Calculated properties

We ran AM05 on rhombohedral Sn$_3$ZnSeTe$_3$ (R3m) and found that its volume of the unit cell (hexagonal axes) is 892.6 Å³ and its number of formula units Z is 3.
When CuAl2PN4 (Pmn21) is calculated with r2SCAN meta-GGA, the volume of the unit cell (16 atoms) is 160.2 Å³ and the volume per atom is 10.01 Å³.
When monoclinic SrGa$_2$O$_4$ (P2$_1$/c) is calculated with r2SCAN meta-GGA, the volume of the unit cell (Z = 8) is 790.2 Å³.
When stannite Cu$_2$ZnSnS$_4$ is calculated with HSE06 hybrid DFT, the volume of the unit cell (16 atoms) is 322.9 Å³.
When LiAcTiO4 (P4/nmm) is calculated with r2SCAN meta-GGA, the volume of the unit cell (Z = 2) is 179.6 Å³ and the volume per atom is 12.83 Å³.
When In5AlN6 (Pmm2) is calculated with PET-OMAD-S (machine-learned potential), the volume of the unit cell (Z = 1) is 174.8 Å³.
When γ-P$_3$N$_5$ is calculated with PET-OMat-S (machine-learned potential), the volume of the unit cell is 154.8 Å³ and the number of formula units Z is 2.
We ran r²SCAN+rVV10 on orthorhombic CsTlTe$_3$ (Imm2) and found that its volume of the unit cell (10 atoms) is 385.2 Å³.